- rhombohedral Bi6TeO12 (space group No. 148): r2SCAN magnetic moment per formula unit 0.00 μB
- rhombohedral Lu2CCl2 (space group No. 166): r2SCAN+rVV10 magnetic moment 0.00 μB per formula unit
- H2PbFe2As2O10 (space group C2/m): revPBE (remark: other calculations of this phase find no net moment) magnetic moment 9.88 μB/formula unit
- tetragonal CaHfPd2 (space group No. 123): r2SCAN total magnetic moment 0.00 μB per formula unit
- monoclinic In2Ti2O7 (space group No. 12): r2SCAN total spin moment 0.00 μB per formula unit
- Co3PdCu2 (space group P3m1): PBEsol (remark: another spin order may be lower) total magnetic moment 5.42 μB/formula unit
- Ga4GeSb2Se (space group I-42m): r2SCAN+rVV10 net moment 0.00 μB per formula unit
- tetragonal Co3Zn (space group No. 123): LDA magnetic moment 4.21 μB per formula unit
- RbLiMgS2 (space group I-4m2): r2SCAN total spin moment 0.00 μB per formula unit
- Ba5Fe8Co2As10 (space group I4/m): r2SCAN net moment 0.00 μB/formula unit
- orthorhombic LaPSe (space group No. 62): PBE total magnetic moment per formula unit 0.00 μB
- tetragonal BaCa7Br8F8 (space group No. 99): vdW-DF3-opt2 magnetic moment 0.00 μB/formula unit
- orthorhombic Tm2S3 (space group No. 62): HSE06+D3 (remark: 4f moments left out) magnetic moment per formula unit 0.00 μB
- Cs2SrI6 (space group P4/mnc): PBE magnetic moment per formula unit 0.00 μB
- orthorhombic MgIn2Ga (space group No. 63): r2SCAN net magnetic moment per formula unit 0.00 μB
- triclinic Zr7TiO16 (space group No. 1): r2SCAN net magnetic moment per formula unit 0.00 μB
- Fe2P2O7 (space group P-1): r2SCAN+U net moment per formula unit 0.00 μB
- cubic CdCr2Te4 (space group No. 227): BLYP magnetic moment per formula unit 5.98 μB
- monoclinic Cu4Bi2O (space group No. 4): r2SCAN+rVV10 total spin moment 0.00 μB per formula unit
- monoclinic FeAlV2O8 (space group No. 12): r2SCAN+U total magnetic moment per formula unit 0.00 μB
- La3SiI3 (space group I4132): r2SCAN+rVV10 magnetic moment 0.00 μB/formula unit
- rhombohedral Ag3AsSe3 (space group No. 161): PBE magnetic moment 0.00 μB/formula unit
- CrC (space group Fm-3m): r2SCAN (remark: other calculations of this phase find no net moment) total magnetic moment 1.86 μB/formula unit
- tetragonal BaMn2P2 (space group No. 139): r2SCAN magnetic moment 0.00 μB per formula unit